Computed values

- Ti3GaB2 in R3m: r2SCAN magnetic moment 0.00 μB/formula unit
- orthorhombic MnPt3Co2 in Pmm2: PBEsol (remark: another spin order may be lower) net magnetic moment 7.88 μB/formula unit
- tetragonal ZrVBi in I4/mmm: r2SCAN+D3(BJ)-ATM (remark: other calculations of this phase find no net moment) magnetic moment 0.74 μB per formula unit
- tetragonal KCu4S3 in P4/mmm: r2SCAN magnetic moment 0.00 μB/formula unit
- YCu2O4 in I41/a: PBEsol (remark: other calculations of this phase find no net moment) magnetic moment 0.85 μB/formula unit
- isoferroplatinum (FePt3): PBEsol (remark: not the ground state) total magnetic moment 4.21 μB/formula unit
- Ca2Pd6P in Fm-3m: PBEsol total spin moment per formula unit 0.00 μB
- KNaMnAs2O6 in P21: r2SCAN+U magnetic moment 0.00 μB per formula unit